Calculations on C17H13F3O2S in No. 2 with r2SCAN + SOC yield a spin-splitting energy ΔE (VB) of 0.00 meV, a valence-band spin-splitting strength αv of 0.00 eV Å, a spin-splitting energy ΔE (CB) of 0.00 meV and a conduction-band spin-splitting constant α of 0.00 eV Å. Calculations on K2Nb3Cl9 in No. 12 with r2SCAN + SOC yield a spin-splitting energy ΔE (VB) of 0.00 meV, a valence-band spin-splitting strength αv of 0.00 eV Å, a spin-splitting energy ΔE (CB) of 0.00 meV and a conduction-band spin-splitting constant α of 0.00 eV Å.